DFT results

| compound | symmetry | system | theory | remark | result |
|---|---|---|---|---|---|
| TiPd₆Au₅ intermetallic | Cmmm | - | r²SCAN | - | unscreened free-electron (Drude) plasma energy 4.37 eV; lowest bare plasma energy over all polarisations 4.21 eV; position of the lowest plasmon resonance 23.50 eV; −ε_1/ε_2 at 633 nm 0.38; solar absorptivity of the opaque material 34 %; daylight transmission at 10 nm thickness 18 % |
| C49 TiSi2 | Cmcm | - | r²SCAN | - | λ × mean-squared phonon energy 268 meV²; r2SCAN logarithmically averaged phonon energy ħω_log, with the spin-orbit coupling correction if any 32.2 meV |
| LaCu₂Al₉ intermetallic | I4₁/amd | - | r²SCAN | - | density of electronic states at ε_F 0.44 per eV per atom |
| calcium silver silicide (CaAg₄Si₂) | Cmmm | - | r²SCAN | - | energy width ΔE of the hyperbolic window 0.00 eV; avg. Im ε_inter for λ from 800 to 2500 nm 19 |
| Ba8Bi5At | I-4 | - | r2SCAN+rVV10 | - | average volume per atom 43.0 Å3/atom |
| Rb₂Zn₃SiP₄ | C222 | - | r²SCAN | - | electron effective mass along [001] 0.19 m0; effective electron mass in the a direction 0.20 m0; electron effective mass along the b axis 43 m0 |
| K₃VO(CO₃)(O₂)₂ | Cm | - | r²SCAN | - | Kurtz–Perry effective second-harmonic generation coefficient d_KP 2.19 pm/V; largest second-harmonic generation d coefficient for all-parallel polarisations 4.86 pm/V; Miller δ 0.588 pm/V |
| MgZnSeS | R3m | F on Se's site, in the growth that favours it most | r2SCAN with HSE06 band edges | - | defect formation energy E^f for a mid-gap Fermi level 1.80 eV |
| strontium calcium telluride (SrCa₂Te₃) | Immm | La_{Sr} center | r2SCAN+rVV10 with HSE06 band edges | further charges may be stable | number of unpaired spins in charge state +1 0.00; number of unpaired spins in charge state 0 1 |
| Al5O6(BO3) | Cmc21 | (010) surface, ending in Al over half a plane of O, B, half a plane of O and 2 Al | r²SCAN | - | perpendicular relaxation of the outermost aluminum atoms away from the slab's central plane -1.36 Å |
| Y2CoF8 | C2/m | - | r2SCAN+U | - | C11 202 GPa; C12 29.7 GPa; C13 77.2 GPa; C22 204 GPa; C23 56.2 GPa; C33 100 GPa |
| ZnBiAsO5 | P-1 | - | r²SCAN | - | average electron effective mass 0.99 m0 |